Sc4RhPd2In in R-3m was studied in r2SCAN (remark: metallic, and in good metals electrons carry most of the heat), where its Pugh ratio (K/G) equals 3.32, its longitudinal sound velocity equals 4.78 km s⁻¹, its vt equals 2.22 km s⁻¹, its average speed of sound equals 2.50 km s⁻¹, its ΘD equals 280 K and its minimum lattice thermal conductivity equals 0.73 W m⁻¹ K⁻¹.
Within r2SCANh, Cu2HgSiSeS3 in Cm (remark: without LO-TO splitting) is found to have a highest-frequency Γ mode without LO–TO splitting of 505 cm-1.
Within r2SCAN, HfPd2Pt in Cmcm is found to have a Pd quadrupolar coupling constant CQ (absolute value) of 120 MHz and a maximum palladium nuclear quadrupole resonance (NQR) frequency of 35.6 MHz.
Within r2SCAN, the (001) face of scheelite LuNbO4 (terminated by 2 O over LuNb) is found to have a filled surface-state position with respect to the VB maximum of 0.18 eV and an isotropic surface stress f (tensile positive) of 1.8 N/m.